First-principles data

With DD-RSH-CAM, we obtain for the v$_{N}$ defect in Zn$_{2}$GaO$_{2}$N (Cmc2$_{1}$) an E(+3/+1) - E$_{VBM}$ of 1.37 eV and an E$_{CBM}$ - E(+3/+1) of 2.16 eV.
With HSE06 hybrid DFT, we obtain for Pb on Bi's site in Bi6WO12 (R-3) an E(+1/−1) - E$_{VBM}$ of 1.01 eV and an E$_{CBM}$ - E(+1/−1) of 2.32 eV.
With DD-RSH-CAM, we obtain for the Li$_{Ca}$ defect in orthorhombic CaZrO$_{3}$ (Pnma) an E(+1/0) - E$_{VBM}$ of 1.83 eV, an E$_{CBM}$ - E(+1/0) of 5.19 eV, an E(0/−1) - E$_{VBM}$ of 1.87 eV and an E$_{CBM}$ - E(0/−1) of 5.15 eV.
With HSE06 hybrid DFT, we obtain for the Li$_{Ca}$ defect in anorthite (CaAl$_{2}$Si$_{2}$O$_{8}$) (P$\bar{1}$) (Wyckoff site 2i, x = 0.19, y = 0.08, z = 0.08) (remark: further charges may be stable) an E(0/−1) - E$_{VBM}$ of 0.77 eV and an E$_{CBM}$ - E(0/−1) of 5.95 eV.
Calculations on the v$_{Ba}$ defect in BaGeOF$_{4}$ (Pbcm) with r2SCAN with HSE06 band edges yield an E(−1/−2) - E$_{VBM}$ of 2.35 eV and an E$_{CBM}$ - E(−1/−2) of 3.93 eV.
Calculations on the N$_{S}$ defect in Ag$_{2}$MgSiS$_{4}$ (I$\bar{4}$) with DD-RSH-CAM (remark: further charges may be stable) yield an E(+1/0) - E$_{VBM}$ of 0.36 eV, an E$_{CBM}$ - E(+1/0) of 3.27 eV, an E(0/−1) - E$_{VBM}$ of 1.07 eV and an E$_{CBM}$ - E(0/−1) of 2.56 eV.
Calculations on Ni on Ge's site in amorphous GeO2 (mean over sites) with HSE06 hybrid DFT (remark: this method failed its lab check; a learned potential made the glass) yield an E(+1/−1) - E$_{VBM}$ of 1.80 eV and an E$_{CBM}$ - E(+1/−1) of 3.43 eV.
With r2SCAN with HSE06 band edges, we obtain for the S$_{i}$ defect in chalcopyrite AgAlS$_{2}$ an E(+2/+1) - E$_{VBM}$ of 0.20 eV, an E$_{CBM}$ - E(+2/+1) of 2.95 eV, an E(+1/0) - E$_{VBM}$ of 0.65 eV, an E$_{CBM}$ - E(+1/0) of 2.50 eV, an E(0/−2) - E$_{VBM}$ of 2.45 eV and an E$_{CBM}$ - E(0/−2) of 0.70 eV.
With r2SCAN with HSE06 band edges, we obtain for the N$_{Se}$ defect in Al$_{2}$Se$_{3}$ (Cc) (position 4a, x/a = 0.36, y/b = 0.41, z/c = 0.12) (remark: further charges may be stable) an E(0/−1) - E$_{VBM}$ of 0.65 eV and an E$_{CBM}$ - E(0/−1) of 2.24 eV.
With HSE06 hybrid DFT, we obtain for the Te$_{Cd}$ defect in MgCd$_{2}$Te$_{3}$ (Cc) (position 4a, x/a = 0.0, y/b = 0.42, z/c = 0.0) (remark: further charges may be stable) an E(+2/+1) - E$_{VBM}$ of 0.26 eV, an E$_{CBM}$ - E(+2/+1) of 1.89 eV, an E(+1/0) - E$_{VBM}$ of 0.60 eV, an E$_{CBM}$ - E(+1/0) of 1.54 eV, an E(0/−2) - E$_{VBM}$ of 1.57 eV and an E$_{CBM}$ - E(0/−2) of 0.58 eV.
With r2SCAN meta-GGA, we obtain for the Ga$_{As}$–N$_{As}$ complex in zinc-blende GaAs an E(+1/0) - E$_{VBM}$ of -0.01 eV, an E(0/−1) - E$_{VBM}$ of 0.29 eV and an E(−1/−2) - E$_{VBM}$ of 0.61 eV.
Calculations on Fe on Te's site in Bi2O2(TeO3) (Aem2) with DD-RSH-CAM yield an E(−1/−2) - E$_{VBM}$ of 2.86 eV and an E$_{CBM}$ - E(−1/−2) of 0.93 eV.